Calculated properties

Formula & Space group & Functional & Remark & Result & measured \\
\hline
monoclinic GeW₂O₇ & P2₁/c & r²SCAN+U+rVV10 & - & density 8.52 g/cm³ & - \\
Se₀.₅₆S₀.₃₆In₀.₀₈ glass & - & r²SCAN+rVV10 & a learned potential made the glass & density 3.678 g/cm³; Young's modulus 13.531 GPa; mean coordination 2.307; mean bond length 2.364 Å; formation energy -0.006 eV/atom & - \\
rhombohedral AlLuGa₂S₆ & R3 & r2SCAN & - & density 4.539 g/cm³; lattice constant a 6.284 Å; lattice constant c 17.13 Å; mean distance from the Ga site to its 6 nearest neighbours 2.534 Å & - \\
tetragonal NbTaLi₆Te₈ & P4̄m2 & r2SCAN & - & density 3.79 g/cm³; energy above competing phases 56 meV/atom; cohesive energy 3.43 eV/atom & - \\
orthorhombic W₂C & - & PBEsol & - & density 17.09 g/cm³; energy above competing phases 66 meV/atom; states at Fermi level 0.47 per eV per atom & W2C (hexagonal close-packed, P63/mmc): density = 17.34 g/cm³ (X-ray density) \\
tetragonal CoCu₂Sr₂O₂Se₂ & I4/mmm & r²SCAN+rVV10 & - & density 6.23 g/cm³; energy above competing phases 27 meV/atom; cohesive energy 4.69 eV/atom & - \\
rhombohedral ordered In₁.₅Ga₀.₅O₃ & R3 & r²SCAN+rVV10 & - & density 7.19 g/cm³; energy above competing phases 37 meV/atom; cohesive energy 4.74 eV/atom & - \\
non-crystalline Zr₀.₇Si₀.₁₆Ta₀.₁₄ & - & r2SCAN & a learned potential made the glass & density 7.41 g/cm³ & - \\
Tc2Fe3Si & I41/amd & r2SCAN & - & density 8.63 g/cm³; energy above competing phases 128 meV/atom; cohesive energy 5.28 eV/atom; states at Fermi level 0.64 per eV per atom & - \\
TiMoAs2 & P-3m1 & r2SCAN & - & density 7.40 g/cm³; energy above competing phases 81 meV/atom; cohesive energy 4.62 eV/atom; states at Fermi level 0.46 per eV per atom & - \\
tetragonal SnAu₂Pd₅ & I4/mmm & r2SCAN & - & density 13.48 g/cm³; energy above competing phases -17 meV/atom; cohesive energy 4.15 eV/atom; states at Fermi level 0.17 per eV per atom & - \\
NiAs-type TiSe & P6₃/mmc & r2SCAN & - & density 5.83 g/cm³; cohesive energy 4.85 eV/atom; states at Fermi level 0.565 per eV per atom & - \\
CuCdF4 & I4/mcm & r²SCAN+U & - & density 5.73 g/cm³; energy above competing phases -9 meV/atom & - \\
monoclinic Al₉Si₂O₁₉B & Cm & r2SCAN & - & density 3.12 g/cm³; energy above competing phases 12 meV/atom; cohesive energy 6.48 eV/atom & - \\
Ba3PbSe4 & Pm-3m & r²SCAN+rVV10 & - & density 5.65 g/cm³; energy above competing phases 22 meV/atom; cohesive energy 4.51 eV/atom & - \\
monoclinic Ho₂GeO₅ & P2₁/c & r2SCAN & - & density 7.57 g/cm³; energy above competing phases 1 meV/atom & - \\
monoclinic GaNi₂S₃ & Cc & r2SCAN & - & density 4.43 g/cm³; energy above competing phases 48 meV/atom; cohesive energy 4.07 eV/atom; states at Fermi level 0.09 per eV per atom & - \\
Se₀.₅₆Te₀.₃₈Ge₀.₀₆ glass & - & r²SCAN+rVV10 & - & density 4.885 g/cm³; Young's modulus 14.823 GPa; mean coordination 2.220; mean bond length 2.548 Å & - \\
Ti3MoIr2 & Cmmm & r2SCAN & - & density 11.54 g/cm³; energy above competing phases -9 meV/atom; cohesive energy 6.47 eV/atom; states at Fermi level 0.37 per eV per atom & - \\
orthorhombic Zn₁₁Mn₃ & Cmmm & r2SCAN & - & density 7.55 g/cm³; energy above competing phases 2 meV/atom; cohesive energy 1.92 eV/atom; states at Fermi level 0.34 per eV per atom & - \\
orthorhombic AlNiF₅ & Immm & r²SCAN+U & - & density 3.78 g/cm³ & - \\
β-berlinite (AlPO₄) & - & r2SCAN & - & density 2.37 g/cm³ & AlPO4 (berlinite, P3121): density = 2.62 g/cm³ (298 K) \\
orthorhombic Hf₂PbSrO₆ & Pmn2₁ & r2SCAN & - & density 8.99 g/cm³; energy above competing phases 11 meV/atom; cohesive energy 6.64 eV/atom & - \\
tetragonal PtRh₂Y₃ & P4/mmm & r2SCAN & - & density 9.087 g/cm³; mean distance to the nearest neighbour 2.974 Å; lattice constant a 3.433 Å; lattice constant c 10.35 Å; mean distance from the Y site to its 8 nearest neighbours 2.978 Å & - \\